Simulation summary

Crystal	Symmetry	Case	Functional	Remark	Result	lab value
RhPdO$_{2}$ delafossite	-	-	HSE06	-	lowest ω$_{opt}$(Γ) (< 0 if imaginary) 154.1 cm⁻¹	-
Na$_{2}$SrPuBr$_{8}$	P2/m, monoclinic	-	r2SCAN+rVV10	-	absolute value of the spin moment μ$_{S}$ at the Pu site (SOC included) 3.83 μB	-
tetragonal InTe	I4/mcm	-	r²SCAN	-	density 6.04 g/cm3; cohesive energy E$_{c}$ 2.72 eV atom⁻¹	density 6.29 g/cm³ (tetragonal)
Cr$_{3}$Rh$_{2}$N	P4$_{1}$32, cubic	-	r²SCAN	-	d(log moment)/d(log volume) 1.30; bulk modulus (K) 172 GPa	-
Ba$_{3}$Lu$_{2}$OsO$_{9}$	P-3m1, trigonal	-	r²SCAN	-	EFG asymmetry (Lu) 0.00; modulus of the lutetium nuclear quadrupole coupling e²Qq/h 12.0 MHz	-
CaCd$_{3}$ZnTe$_{5}$	R3m, rhombohedral	-	SOGGA	-	directional harmonic mean hole mass ⟨1/m$_{h}$*⟩⁻¹ 0.335 m_e	-
Rh3Pt2Cu	C2/m	-	r²SCAN	-	electric field gradient V$_{zz}$ at Cu 1.20 ×10²¹ V/m²; EFG asymmetry (Cu) 0.88; modulus of the copper nuclear quadrupole coupling e²Qq/h 6.40 MHz; highest ν$_{NQR}$(Cu) 3.59 MHz	-
ZrCo$_{3}$Si$_{2}$	P6/mmm, hexagonal	-	r²SCAN	-	cell volume per atom 12.6 Å³ per atom	-
Pd$_{13}$Ge$_{2}$	P-1, triclinic	-	r²SCAN	-	elastic stiffness C45 4.7 GPa; elastic stiffness C46 11.6 GPa; elastic stiffness C56 -0.5 GPa	-
MgZrIn2	P4/mmm	-	r²SCAN	-	average Bader volume of Mg 6.8 Å³; average Bader volume of Zr 20.1 Å³; average Bader volume of In 29.5 Å³	-
Sc4Ag2LiAl	R-3m	-	r²SCAN	-	elastic tensor component C$_{33}$ 136.4 GPa; elastic tensor component C$_{44}$ 30.03 GPa; Poisson's ratio ν$_{H}$ in the Hill approximation 0.295; polycrystalline longitudinal sound velocity 5.116 km/s; v$_{t}$ (polycrystal) 2.757 km/s; Debye temperature from elastic constants 337.3 K	-
HgRh$_{2}$Se$_{4}$	Fd-3m, cubic	-	r²SCAN	-	formation energy -0.47 eV atom⁻¹	-
Pd$_{7}$AgGe$_{2}$	I4/mmm, tetragonal	-	r²SCAN	-	electric field gradient V$_{zz}$ at Ag 0.93 ×10²¹ V/m²; EFG asymmetry (Ag) 0.00; electric field gradient V$_{zz}$ at Ge -0.36 ×10²¹ V/m²; EFG asymmetry (Ge) 0.00; modulus of the germanium nuclear quadrupole coupling e²Qq/h 1.73 MHz; highest ν$_{NQR}$(Ge) 0.288 MHz	-
Au$_{8}$GeSb$_{2}$	C2/m, monoclinic	-	r²SCAN	-	formation energy 0.07 eV atom⁻¹	-
Cs$_{2}$RbMgH$_{5}$	Immm, orthorhombic	-	r²SCAN	-	r2SCAN band gap without spin-orbit coupling 2.52 eV	-
4H-SiC	-	S-O pair ($\mathrm{S_{C}}$–$\mathrm{O_{C}}$)	HSE06	-	binding energy (isolated defects minus complex) for $\mathrm{O_{C}}$ (q = 0) + $\mathrm{S_{C}}$ (q = +2) -> ($\mathrm{O_{C}}$–$\mathrm{S_{C}}$) (q = +2) 1.18 eV; binding energy (isolated defects minus complex) for $\mathrm{O_{C}}$ (q = 0) + $\mathrm{S_{C}}$ (q = +1) -> ($\mathrm{O_{C}}$–$\mathrm{S_{C}}$) (q = +1) 1.05 eV; binding energy (isolated defects minus complex) for $\mathrm{O_{C}}$ (q = 0) + $\mathrm{S_{C}}$ (q = 0) -> ($\mathrm{O_{C}}$–$\mathrm{S_{C}}$) (q = 0) 0.96 eV	-
δ-Pd$_{2}$Al$_{3}$	-	Ge atom occupying an Al lattice site ($\mathrm{Ge_{Al}}$) (11-fold site), 1 of 27 replaced	rev-vdW-DF2	doubtful: it includes the strain energy of another functional's geometry	ΔE$_{sub}$ 0.98 eV	-
KTbGeS$_{4}$	P2$_{1}$, monoclinic	300 K	r2SCAN+rVV10	-	lattice thermal conductivity along the a axis within a single 100 nm grain 1.2 W/(m K); lattice contribution to the thermal conductivity along b within one grain of size 100 nm 1.1 W/(m K); phonon thermal conductivity in the c direction inside one 100 nm grain 0.53 W/(m K)	-
orthorhombic Lu$_{2}$Mo$_{3}$O$_{12}$	-	native Lu interstitial ($\mathrm{Lu_{i}}$)	r2SCAN with HSE06 band edges	-	full width at half maximum of the emission band at 300 K for hole capture at charge +2 0.77 eV	-
CoPd$_{5}$	R32, rhombohedral	-2% biaxial strain parallel to (0001)	PBEsol	-	out-of-plane strain ε$_{⊥}$ for the (0001) orientation 1.710 %	-
Y$_{3}$Ru$_{0.5}$Rh$_{0.5}$	Pnma, orthorhombic	disordered solid solution	r²SCAN	-	cell volume per atom 27.1 Å³ per atom	-
Nb$_{2}$Te$_{3}$	C2/m, monoclinic	-	r2SCAN+rVV10	metallic, and in good metals electrons carry most of the heat	ratio of bulk to shear moduli (K/G) 1.66; longitudinal sound velocity v$_{L}$ 3.63 km/s; transverse sound velocity 2.10 km/s; mean acoustic wave velocity 2.33 km/s; Debye temperature T$_{D}$ 238 K; κ$_{L}$,min 0.51 W/(m K)	-
Sr$_{2}$CoGe$_{2}$O$_{7}$	P-42$_{1}$m, tetragonal	-	r2SCAN+U	-	electric field gradient V$_{zz}$ at Sr -6.48 ×10²¹ V/m²; EFG asymmetry (Sr) 0.18; modulus of the strontium nuclear quadrupole coupling e²Qq/h 47.8 MHz; highest ν$_{NQR}$(Sr) 7.94 MHz; electric field gradient V$_{zz}$ at Co 2.37 ×10²¹ V/m²; EFG asymmetry (Co) 0.00	-
TaHf5O12	C2/m	-	PBEsol	-	DOS near E$_{F}$ (about ±0.4 eV) 0.323 states/eV per atom	-